Compound	Space group	Case	Method	Remark	Result	experiment
K3Ti2Cl9	Cmc21	-	r2SCAN+U+rVV10	-	CBM effective mass 6.60 mₑ	-
Cu1 Na4 O3	Cc	-	HSE	-	calculated smallest direct gap 2.87 eV	-
Cl6 Hf1 Tl2	Fm-3m	-	r2SCAN+rVV10	-	average Tl Bader charge 0.81 e; average Hf Bader charge 2.49 e; average Cl Bader charge -0.68 e	-
AgSnF5	C2/c	holes	HSE06 + spin-orbit coupling	The holes are so heavy that they may hop rather than move in bands, which the calculation assumes	Seebeck coefficient α for a doping density of 1e+18/cm³ at 900 K 866 μV K⁻¹; Seebeck coefficient α for a doping density of 1e+19/cm³ at 900 K 668 μV K⁻¹; Seebeck coefficient α for a doping density of 1e+20/cm³ at 900 K 469 μV K⁻¹; Seebeck coefficient α for a doping density of 1e+21/cm³ at 900 K 270 μV K⁻¹	-
La2 Ni2 Pd1	P4/mbm	-	r²SCAN	-	ρλ along the worst axis 19.5 ×10⁻¹⁶ Ω m²	-
C2 O6 Sr1 Zn1	R-3	-	HSE	-	calculated smallest direct gap 6.81 eV; calculated band gap with SOC 6.09 eV	-
Ca2Co3O8	P-1	at 300 K	r2SCAN+U	-	100 × F_cubic/F_harmonic at classical thermal displacements 14; four-phonon share of heat-carrying phonon scattering in per cent 3; coherence contribution to lattice thermal conductivity in percent 1	-
Bi2 In1 Rb3 S6	C2/m	-	r2SCAN+rVV10 shifted to the HSE06 gap	-	index of refraction at 589 nm for light polarized perpendicular to the ab-plane 2.61; index of refraction along a at a wavelength of 589 nm 2.92; index of refraction for b-polarized light (589 nm) 2.92	-
a-Se53Si47	-	-	r2SCAN+rVV10	a learned potential made the glass	volumetric mass density 3.255 g/cm³; Young's modulus (Y) 29.645 GPa; mean coordination 2.950; mean bond distance 2.317 Å; E_form -0.260 eV atom⁻¹	-
Ca1 I1 O6 Pd1	P-31c	-	HSE	-	calculated electronic band gap 2.18 eV	-
B6 Mn23	Fm-3m	-	r²SCAN	-	atomic volume 11.2 Å³/atom	-
B2 C2 Ca1	I4/mcm	T/K = 300	r²SCAN	-	median speed of heat-carrying phonons along the lowest-κ direction 3.5 km/s; median heat-carrier lifetime in the least thermally conductive direction 8.0 ps	-
Sc2GeTe4	C2/m	-	r2SCAN+rVV10 and r2SCAN	-	Fröhlich polaron constant α of conduction electrons 0.693; conduction-band polaron binding energy 14 meV; electron effective mass including polaronic renormalisation 0.35 mₑ; Frohlich coupling strength for holes 0.937; hole polaron binding energy 19 meV; hole effective mass including the polaron correction 0.68 mₑ	-
O4 P1 Rb1 Sn1	P21/m	-	r²SCAN	-	convex hull distance ΔE_hull 0.0 meV atom⁻¹; cohesive energy per atom 4.87 eV atom⁻¹; ρ_calc 3.62 g/cm³; spin-orbit-corrected formation energy per atom -2.187 eV atom⁻¹	-
Mg3 Rh2 Zr1	Amm2	-	r²SCAN	-	11 component of the elastic stiffness tensor in Voigt notation 154 GPa; 12 component of the elastic stiffness tensor in Voigt notation 60.0 GPa; 13 component of the elastic stiffness tensor in Voigt notation 67.0 GPa; 22 component of the elastic stiffness tensor in Voigt notation 161 GPa; 23 component of the elastic stiffness tensor in Voigt notation 63.2 GPa; 33 component of the elastic stiffness tensor in Voigt notation 76.5 GPa	-
ZrF4	Ccce	-	r2SCAN+rVV10	-	formation energy -4.01 eV atom⁻¹	ZrF4 (monoclinic, C2/c): formation enthalpy -1911.3 kJ/mol, or -3.9619 eV/atom (298 K)